Calculated properties

At the r²SCAN level, Be<sub>2</sub>CsGeAs<sub>3</sub> in Ama2 shows a unit cell volume of 607.6 Å³, a number of atoms in the cell of 28 and a volume per atom of 21.70 Å³.

At the PBE level, MnReCaB<sub>6</sub> in Imm2 shows a unit cell volume (Z = 2) of 173.3 Å³.

According to r2SCAN+rVV10, Cs2YCuBr6 in Fm-3m has a unit cell volume of 1285 Å³ and a number of formula units Z of 4.

According to r2SCAN+rVV10, RhTe<sub>6</sub>I<sub>3</sub> in R-3c has a unit cell volume (hexagonal axes, 60 atoms) of 2061 Å³.

According to PET-OMat-S (machine-learned potential), NbTaO<sub>5</sub> in P2/m has a unit cell volume (Z = 2) of 200.1 Å³.

According to PBE, In<sub>2</sub>GaAlP<sub>4</sub> in P-42m, No. 111 has a unit cell volume of 187.8 Å³ and a number of formula units Z of 1.

At the r²SCAN level, Li<sub>2</sub>Na in Fd-3m shows a unit cell volume (Z = 8) of 650.4 Å³.

At the PET-MAD-S 1.6 (machine-learned potential) level, InGa2N3 in Cmc21 shows a unit cell volume of 302.7 Å³, a number of atoms in the cell of 24 and a volume per atom of 12.61 Å³.